First-principles data

At the r²SCAN level, orthorhombic B2FLaO4 in Pbca shows a unit cell volume (Z = 8) of 765.4 Å³.
At the r2SCAN+rVV10 level, orthorhombic IrSSb in Pmn21 shows a unit cell volume of 115.3 Å³ and a number of atoms in the cell of 6.
At the r2SCAN+rVV10 level, Ag4Pd4Ge in I4/mmm shows a unit cell volume (18 atoms) of 282.1 Å³.
According to r2SCAN+rVV10, monoclinic NaO3V in Cc has a unit cell volume (20 atoms) of 214.2 Å³.